## tetragonal NaAgHgSiTe4 [I-4]
HISS results
volume of the conventional unit cell (Z = 2): 527.9 Å³